Calculated properties

With r2SCAN+rVV10, we obtain for wolframite-type MgWO<sub>4</sub> a conventional cell volume of 130.1 Å³ and a number of atoms in the cell of 12.